Calculated properties

[r2SCAN+U] CaV2O(PO4)2 (Pnma), T = 300 K: lattice thermal conductivity (a) = 2.2 W/(m K), lattice thermal conductivity (b) = 2.7 W/(m K), lattice thermal conductivity (c) = 1.4 W/(m K)
[r²SCAN] Sr2CrN3 (P-1), T = 300 K: lattice thermal conductivity = 4.3 W/(m K), isotopically pure lattice thermal conductivity = 4.3 W/(m K), lattice thermal conductivity in 100 nm grains = 2.9 W/(m K), lattice thermal diffusivity = 2.1 mm²/s, isochoric heat capacity = 2.07 MJ/(m³ K), heat capacity weighted anharmonic linewidth percent of frequency = 2.0
[r2SCAN+U] SrZnNiF6 (P-31c), T = 300 K: lattice thermal conductivity = 3.5 W/(m K), isotopically pure lattice thermal conductivity = 3.5 W/(m K), lattice thermal conductivity in 100 nm grains = 2.7 W/(m K), lattice thermal diffusivity = 1.4 mm²/s, isochoric heat capacity = 2.58 MJ/(m³ K), heat capacity weighted anharmonic linewidth percent of frequency = 3.3
[r²SCAN] TaFeRuGa (F-43m), T = 300 K: lattice thermal conductivity = 21 W/(m K), isotopically pure lattice thermal conductivity = 23 W/(m K), lattice thermal conductivity in 100 nm grains = 13 W/(m K), lattice thermal diffusivity = 7.5 mm²/s, isochoric heat capacity = 2.80 MJ/(m³ K), heat capacity weighted anharmonic linewidth percent of frequency = 0.31
[r2SCAN+rVV10] CaMn2Bi2 (P-3m1), T = 300 K: lattice thermal conductivity (a) = 4.7 W/(m K), lattice thermal conductivity (b) = 4.7 W/(m K), lattice thermal conductivity (c) = 4.5 W/(m K)
[r²SCAN] lanthanum yttrium sulfide (LaYS3) (P21/m), T = 600 K: lattice thermal conductivity = 1.0 W/(m K), isotopically pure lattice thermal conductivity = 1.0 W/(m K), lattice thermal conductivity in 100 nm grains = 0.92 W/(m K), lattice thermal diffusivity = 0.60 mm²/s, isochoric heat capacity = 1.70 MJ/(m³ K), heat capacity weighted anharmonic linewidth percent of frequency = 5.0
[r²SCAN] La3FeInS7 (P63), at 300 K: lattice thermal conductivity = 0.85 W/(m K), isotopically pure lattice thermal conductivity = 0.86 W/(m K), lattice thermal conductivity in 100 nm grains = 0.72 W/(m K), lattice thermal diffusivity = 0.52 mm²/s, isochoric heat capacity = 1.63 MJ/(m³ K), heat capacity weighted anharmonic linewidth percent of frequency = 5.6
[r²SCAN] Mg3Al14O24 (Cm), at 600 K: lattice thermal conductivity = 9.5 W/(m K), isotopically pure lattice thermal conductivity = 9.5 W/(m K), lattice thermal conductivity in 100 nm grains = 6.6 W/(m K), lattice thermal diffusivity = 2.4 mm²/s, isochoric heat capacity = 3.90 MJ/(m³ K), heat capacity weighted anharmonic linewidth percent of frequency = 2.1
[r²SCAN] AuGeSiP3 (Cm), T = 300 K (remark: metallic, and in good metals electrons carry most of the heat; the lattice part leaves out scattering by electrons, so may be too high): lattice thermal conductivity (a) = 6.0 W/(m K), lattice thermal conductivity (b) = 10 W/(m K), lattice thermal conductivity (c) = 5.8 W/(m K)
[r²SCAN] AgIrF5 (C2/c), T = 300 K: lattice thermal conductivity = 0.99 W/(m K), isotopically pure lattice thermal conductivity = 0.99 W/(m K), lattice thermal conductivity in 100 nm grains = 0.92 W/(m K), lattice thermal diffusivity = 0.45 mm²/s, isochoric heat capacity = 2.22 MJ/(m³ K), heat capacity weighted anharmonic linewidth percent of frequency = 7.9
[r²SCAN] Cu2MgMnS4 (I-42m), T = 300 K (remark: metallic, and in good metals electrons carry most of the heat; the lattice part leaves out scattering by electrons, so may be too high): lattice thermal conductivity (a) = 8.9 W/(m K), lattice thermal conductivity (b) = 8.9 W/(m K), lattice thermal conductivity (c) = 7.6 W/(m K)
[r²SCAN] BaSrSi (Pnma), at 300 K: lattice thermal conductivity = 1.2 W/(m K), isotopically pure lattice thermal conductivity = 1.2 W/(m K), lattice thermal conductivity in 100 nm grains = 0.94 W/(m K), lattice thermal diffusivity = 1.1 mm²/s, isochoric heat capacity = 1.11 MJ/(m³ K), heat capacity weighted anharmonic linewidth percent of frequency = 3.0